First-principles data

At the r²SCAN level, ScMn2B4 [Immm] shows a C44 of 208 GPa, a C55 of 196 GPa and a C66 of 203 GPa.
At the r²SCAN level, Ca2LaRuO6 [Pc] shows a C11 of 220 GPa, a C12 of 124 GPa, a C13 of 90.2 GPa, a C22 of 223 GPa, a C23 of 84.0 GPa and a C33 of 231 GPa.
According to r²SCAN, Fr2NaCoH6 [P-3m1] has a C11 of 27.5 GPa, a C12 of 10.5 GPa, a C13 of -1.0 GPa, a C33 of 48.1 GPa, a C44 of 4.1 GPa and a C14 of 0.1 GPa.
At the r²SCAN level, SrYAl3O7 [Cmm2] shows a C11 of 257 GPa, a C12 of 68.6 GPa, a C13 of 75.8 GPa, a C22 of 209 GPa, a C23 of 60.2 GPa and a C33 of 204 GPa.
At the r²SCAN level, Ga4SnS7 [Pmn21] shows a C11 of 55.4 GPa, a C12 of 16.9 GPa, a C13 of 8.0 GPa, a C22 of 50.6 GPa, a C23 of 5.0 GPa and a C33 of 74.6 GPa.
At the r2SCAN+U level, Zn3Mn2Ta4O16 [P1] shows a C45 of 10.1 GPa, a C46 of -3.2 GPa and a C56 of 2.0 GPa.
According to r²SCAN, Zr4Co2AsP [Pm] has a C11 of 278 GPa, a C12 of 98.3 GPa, a C13 of 82.5 GPa, a C22 of 232 GPa, a C23 of 103 GPa and a C33 of 217 GPa.
At the r²SCAN level, Mo2RhPt6 [C2/m] shows a C44 of 157 GPa, a C55 of 110 GPa, a C66 of 160 GPa, a C15 of 39.4 GPa, a C25 of 0.9 GPa and a C35 of -37.6 GPa.
According to r2SCAN+rVV10, TiS3 [Cmcm] (remark: elastically unstable) has a C11 of 114 GPa, a C12 of 6.6 GPa, a C13 of 20.8 GPa, a C22 of 53.7 GPa, a C23 of 16.0 GPa and a C33 of 173 GPa.
According to r2SCAN+U, LaCrRuO6 [P-1] has a C24 of -3.5 GPa, a C25 of 25.4 GPa, a C26 of 5.2 GPa, a C34 of 3.1 GPa, a C35 of 0.9 GPa and a C36 of 1.4 GPa.
According to r²SCAN, perovskite GdGaO3 has a C44 of 101 GPa, a C55 of 78.8 GPa and a C66 of 126 GPa.
At the r2SCAN+rVV10 level, NiMnTeS [R3m] shows a C11 of 79.8 GPa, a C12 of 58.7 GPa, a C13 of 15.3 GPa, a C33 of 40.2 GPa, a C44 of 7.7 GPa and a C14 of -3.4 GPa.
At the r²SCAN level, BeCdSi2P4 [I-4] shows a C16 of 1.1 GPa.
At the r²SCAN level, Mg4Pt5Al [P4/mmm] shows a C11 of 229 GPa, a C12 of 94.2 GPa, a C13 of 121 GPa, a C33 of 182 GPa, a C44 of 85.0 GPa and a C66 of 66.4 GPa.
According to r²SCAN, TiMo2Ge6 [C222] has a C44 of 116 GPa, a C55 of 111 GPa and a C66 of 111 GPa.
According to r2SCAN+U, CaTaWO6 [P42nm] has a C11 of 247 GPa, a C12 of 159 GPa, a C13 of 133 GPa, a C33 of 352 GPa, a C44 of 61.2 GPa and a C66 of 190 GPa.